Simulation summary

With DFT (r2SCAN), we obtain for tetragonal LaFe4Ga8 intermetallic (I4/mmm) a d ln M/d ln V of 1.15 and a bulk modulus B of 97.9 GPa.
With DFT (r2SCAN), we obtain for monoclinic Hf3CuGa3 intermetallic (C2/m) a principal EFG component V_zz at the Cu site of 2.41 ×10²¹ V/m², a η_Q(Cu) of 0.00, a Cu quadrupolar coupling constant C_Q (absolute value) of 12.8 MHz and a highest NQR transition frequency for Cu of 6.40 MHz.
With DFT (r2SCAN), we obtain for orthorhombic Sc13Zr3 intermetallic (Amm2) a number of interstitial electrons per formula unit of 0.43.
Calculations on C12H8O3 (P-1) with r²SCAN+rVV10 yield an elastic stiffness constant C44 of 7.9 GPa, an elastic stiffness constant C55 of 15.1 GPa, an elastic stiffness constant C66 of 3.8 GPa, an elastic stiffness constant C14 of -4.5 GPa, an elastic stiffness constant C15 of 2.7 GPa and an elastic stiffness constant C16 of -3.0 GPa.